Computed values

Compound  Space group  Method  Remark  Energy of mixing from CuInS2 and CuInTe2 in the I-42d structure [meV/atom]
In2Cu2Te3S  #5  optB88-vdW  doubtful: it includes the strain energy of another functional's geometry  16.36